Calculated properties

Sn₂PtSe₆ (P3̄m1, #164) by vdW-DF-C09 (remark: doubtful: it relaxed to a cell whose proportions differ from the given one's by over 8%) => unit cell volume (9 atoms) 212.8 Å³, volume per atom 23.64 Å³
SrZnOTe (Cmcm, #63) by MACE-MPA-0 (machine-learned potential) => unit cell volume (16 atoms) 427.3 Å³, volume per atom 26.71 Å³
SrHfS₃ (R3̄, #148) by DFT (PBEsol) => unit cell volume (hexagonal axes) 733.7 Å³, number of formula units Z 6
MoMnNi₆ (P4/mmm, #123) by r2SCAN meta-GGA => unit cell volume (8 atoms) 91.28 Å³
Cs2SiP2 (Ibam) by PET-OMat-S (machine-learned potential) => unit cell volume 689.0 Å³, number of formula units Z 4
Ag₂Zn₃Al₃ (R32, #155) by DFT-LDA => unit cell volume (hexagonal axes, Z = 3) 359.4 Å³
InAl₃As₄ (P4̄3m, #215) by MACE-MPA-0 (machine-learned potential) => unit cell volume 198.0 Å³, number of formula units Z 1, volume per atom 24.76 Å³
As₂S₂Se (R3̄m, #166) by HSE06+D3 => unit cell volume (hexagonal axes) 317.0 Å³, number of atoms in the cell 15
Ag10Au2In3Ga (Pmmm) by DFT (PBEsol) => unit cell volume 278.9 Å³, number of atoms in the cell 16, volume per atom 17.43 Å³
Y2C3N6 (C2/m) by r2SCAN meta-GGA => unit cell volume (Z = 2) 280.4 Å³, volume per atom 12.74 Å³
KAgSe (P4/nmm, #129) by r2SCAN meta-GGA => unit cell volume (Z = 2) 156.4 Å³
A15 V₃Au (Pm3̄n, #223) by MACE-MPA-0 (machine-learned potential) => unit cell volume (Z = 2) 116.9 Å³
Au (Im3̄m, #229) by DFT-LDA => unit cell volume (2 atoms) 33.12 Å³
L12 Au₃Ni by r2SCAN meta-GGA => unit cell volume 63.17 Å³, number of atoms in the cell 4, volume per atom 15.79 Å³
Ba₅(BO₃)₃F (Pnma, #62) by DFT (PBEsol) => unit cell volume (Z = 4) 1143 Å³, volume per atom 15.87 Å³
HfZrRe₂Si₂ (Amm2, #38) by DFT (PBE) => unit cell volume (36 atoms) 576.8 Å³